DFT results

1. MgRuCo2C in P4/mmm: LDA (remark: doubtful) bulk modulus 243 GPa
2. LaSc₀.₇₅Pd₀.₂₅O₃ in Pnma, No. 62, chemically disordered alloy: r2SCAN volume per atom 13 Å³ per atom
3. MgAl₂O₄(100) [Fd3̄m]/Te(101̄0) [P3₁21] junction: r2SCAN+rVV10 minimum distance across the interface d_min 2.70 Å
4. Nb₂O₅(100) [C2/c] contacted by ZrIr₃(111) [Pm3̄m]: r2SCAN+rVV10 with HSE06 band edges (remark: this method failed a lab check: a barrier's change between two metals on one substrate) n-type SBH 0.760 eV, p-type SBH 3.35 eV